| crystal | symmetry | theory | remark | result |
|---|---|---|---|---|
| PdMn | R-3m, rhombohedral | MACE-MPA-0 (machine-learned potential) | not the ground state | unit cell volume (hexagonal axes) 92.48 Å³; number of formula units Z 3; volume per atom 15.41 Å³ |
| Ta₂NO₇ | Pm, monoclinic | r2SCAN+rVV10 | - | volume of the conventional unit cell 293.8 Å³; number of formula units Z 2; volume per atom 14.69 Å³ |
| Bi₂SnHf₆ | P-62c, hexagonal | PET-MAD-S 1.6 (machine-learned potential) | - | unit cell volume (18 atoms) 409.7 Å³; volume per atom 22.76 Å³ |
| B2 AgMg | - | LDA | - | cell volume V 33.92 Å³; number of atoms in the cell 2 |
| fcc silver | - | SCC-DFTB (tight binding) | - | unit cell volume 77.06 Å³; number of atoms in the cell 4 |
| SnGeN2 | Ima2 | PET-OMAD-S (machine-learned potential) | - | unit cell volume (16 atoms) 221.0 Å³ |
| cubic sodium tetraselenophosphate | - | r2SCAN+rVV10 | - | cell volume 379.8 Å³; number of atoms in the cell 16 |
| TaSn₄Ge₃ | P3m1, trigonal | SevenNet-l3i5 (machine-learned potential) | - | unit cell volume (8 atoms) 236.6 Å³ |
| SnGaV₄C₂ | Pmmn, orthorhombic | r²SCAN | - | cell volume V 200.3 Å³; number of formula units Z 2 |
| Ni₁₂PdFeMn₂ | Pmmm, orthorhombic | PET-OMat-S (machine-learned potential) | - | volume of the conventional unit cell 182.3 Å³; number of formula units Z 1 |
| Cu₂ZrY | Fm-3m, cubic | HISS | doubtful | unit-cell volume (Z = 4) 310.9 Å³; volume per atom 19.43 Å³ |
| Mo₂Hf₃Se₉Te | P3m1, trigonal | r2SCAN+rVV10 | - | unit-cell volume (Z = 1) 355.4 Å³ |
| Ga₈InAg₆ | R-3, rhombohedral | r²SCAN | - | unit cell volume (hexagonal axes, Z = 3) 824.4 Å³ |
| ZnCaMg₂O₄ | Pmm2, orthorhombic | rigid-ion Morse (force field) | - | conventional cell volume 84.88 Å³; number of formula units Z 1 |
| CoBiAsO₆ | C2, monoclinic | r²SCAN | - | cell volume V (18 atoms) 207.0 Å³ |
| Bi2Zn | I4/mmm | PBE+D3(BJ) | - | unit cell volume 153.4 Å³; number of formula units Z 2 |
| PbCu₂BeSe₄ | Aem2, orthorhombic | r²SCAN | - | volume of the unit cell (32 atoms) 718.2 Å³ |
| FeAu4PdSb | P4/mmm | PBEsol | not the ground state | cell volume V 127.0 Å³; number of atoms in the cell 7 |
| CoAsS | P213 | HSE06 | - | unit-cell volume (Z = 4) 169.6 Å³ |
| Ba₂SiB₂F₁₄ | C2/m, monoclinic | r²SCAN | - | cell volume V 486.0 Å³; number of atoms in the cell 38 |
| h-MgO | P63/mmc | r²SCAN | - | unit-cell volume (Z = 2) 43.76 Å³ |
| NiPS | P2₁, monoclinic | r²SCAN | - | unit cell volume (24 atoms) 373.4 Å³ |
| ordered Cd₀.₅Zn₀.₅WO₄ | P2, monoclinic | PET-OMat-S (machine-learned potential) | - | unit cell volume (12 atoms) 149.2 Å³ |
| SnCdMgSe₃ | Cm, monoclinic | r²SCAN | - | volume of the conventional unit cell (12 atoms) 284.6 Å³; volume per atom 23.71 Å³ |
| Mo₅Hf | Cmmm, orthorhombic | HSE06 | - | unit cell volume (12 atoms) 193.9 Å³ |
| LiIr2AgO6 | R3 | MACE-MPA-0 (machine-learned potential) | - | unit-cell volume (hexagonal axes, Z = 3) 329.1 Å³ |
| BiFr₃ | P6₃/mmc, hexagonal | r²SCAN | - | volume of the conventional unit cell (Z = 2) 499.1 Å³ |
| LiInAsCl | P-6m2 | PBE | - | volume of the conventional unit cell (Z = 1) 114.9 Å³; volume per atom 28.72 Å³ |
| ordered Hg₀.₂Cd₀.₈S₀.₄Se₀.₆ | Cm, monoclinic | PBEsol | - | unit-cell volume (20 atoms) 539.6 Å³ |
| NiFe₄ | I4/m, tetragonal | OFR2 | - | volume of the unit cell 112.6 Å³; number of formula units Z 2; volume per atom 11.26 Å³ |
| CsHO | Cmc21 | PET-MAD-S 1.6 (machine-learned potential) | - | unit cell volume 220.0 Å³; number of atoms in the cell 12 |
| Nb2ReRu | Fm-3m | r²SCAN | - | unit cell volume 256.2 Å³; number of formula units Z 4; volume per atom 16.01 Å³ |